DFT results

We ran r2SCAN on tetragonal FeTa5 (space group P4/mmm) and found that its convex hull distance ΔE_hull is 38 meV/atom, its E_coh per atom is 7.41 eV atom⁻¹, its N(EF) is 0.85 per eV per atom, its bare electronic specific heat coefficient γ is 12.06 mJ/(mol K²), its volumetric mass density is 15.75 g/cm3 and its heat of formation with spin-orbit effects included is -0.007 eV atom⁻¹.
When tetragonal AuNiLa2N (space group P4/mmm) is calculated with r2SCAN, the convex hull distance ΔE_hull is 108 meV/atom, the E_coh per atom is 5.03 eV atom⁻¹, the N(EF) is 0.77 per eV per atom, the bare electronic specific heat coefficient γ is 9.00 mJ/(mol K²), the volumetric mass density is 8.90 g/cm3 and the heat of formation with spin-orbit effects included is -0.900 eV atom⁻¹.
We ran r2SCAN on triclinic IrCu2AgCl8 (space group P-1) and found that its convex hull distance ΔE_hull is 50 meV/atom, its E_coh per atom is 3.02 eV atom⁻¹, its N(EF) is 0.44 per eV per atom, its bare electronic specific heat coefficient γ is 12.4 mJ/(mol K²), its volumetric mass density is 4.31 g/cm3 and its heat of formation with spin-orbit effects included is -0.682 eV atom⁻¹.
When tetragonal CuLaP2 (space group P4/nmm) is calculated with r2SCAN, the convex hull distance ΔE_hull is 41 meV/atom, the E_coh per atom is 4.64 eV atom⁻¹, the N(EF) is 0.25 per eV per atom, the bare electronic specific heat coefficient γ is 2.32 mJ/(mol K²) and the volumetric mass density is 5.78 g/cm3.
When monoclinic Y2CeLaN4 (space group P2/m) is calculated with r2SCAN, the convex hull distance ΔE_hull is 38 meV/atom, the E_coh per atom is 6.16 eV atom⁻¹, the N(EF) is 0.40 per eV per atom, the bare electronic specific heat coefficient γ is 7.52 mJ/(mol K²) and the volumetric mass density is 6.63 g/cm3.
When orthorhombic Ga5InRh6 (space group Cmmm) is calculated with r2SCAN, the convex hull distance ΔE_hull is 34 meV/atom, the E_coh per atom is 4.77 eV atom⁻¹, the N(EF) is 0.37 per eV per atom, the bare electronic specific heat coefficient γ is 10.4 mJ/(mol K²) and the volumetric mass density is 10.65 g/cm3.
We ran r2SCAN on tetragonal Bi2Pd8As (space group P4/mmm) and found that its convex hull distance ΔE_hull is 6 meV/atom, its E_coh per atom is 3.95 eV atom⁻¹, its N(EF) is 0.60 per eV per atom, its bare electronic specific heat coefficient γ is 15.6 mJ/(mol K²), its volumetric mass density is 11.86 g/cm3 and its heat of formation with spin-orbit effects included is -0.251 eV atom⁻¹.
When monoclinic InZn2Zr4 (space group Cc) is calculated with r2SCAN, the convex hull distance ΔE_hull is 80 meV/atom, the E_coh per atom is 4.27 eV atom⁻¹, the N(EF) is 0.61 per eV per atom, the bare electronic specific heat coefficient γ is 10.08 mJ/(mol K²) and the volumetric mass density is 7.04 g/cm3.
We ran r2SCAN on La3Pt8Ga (space group R3m) and found that its convex hull distance ΔE_hull is 59 meV/atom, its E_coh per atom is 6.03 eV atom⁻¹, its N(EF) is 0.61 per eV per atom, its bare electronic specific heat coefficient γ is 17.3 mJ/(mol K²), its volumetric mass density is 14.41 g/cm3 and its heat of formation with spin-orbit effects included is -0.996 eV atom⁻¹.
When tetragonal AuAg6Sb (space group P4/mmm) is calculated with r2SCAN, the convex hull distance ΔE_hull is 45 meV/atom, the E_coh per atom is 2.89 eV atom⁻¹, the N(EF) is 0.29 per eV per atom, the bare electronic specific heat coefficient γ is 5.52 mJ/(mol K²), the volumetric mass density is 10.95 g/cm3 and the heat of formation with spin-orbit effects included is 0.016 eV atom⁻¹.
We ran r2SCAN on tetragonal Cr3B2 (space group P4/mbm) and found that its convex hull distance ΔE_hull is 34 meV/atom, its E_coh per atom is 4.87 eV atom⁻¹, its N(EF) is 0.66 per eV per atom, its bare electronic specific heat coefficient γ is 7.75 mJ/(mol K²) and its volumetric mass density is 6.64 g/cm3. In experiments on Cr3B2 (phase not stated), the density is 6.13 g/cm³ (pycnometry).
When trigonal discandium carbide (Sc2C) (space group P-3m1) is calculated with r2SCAN, the convex hull distance ΔE_hull is 26 meV/atom, the E_coh per atom is 5.78 eV atom⁻¹, the N(EF) is 0.45 per eV per atom, the bare electronic specific heat coefficient γ is 3.15 mJ/(mol K²) and the volumetric mass density is 3.13 g/cm3.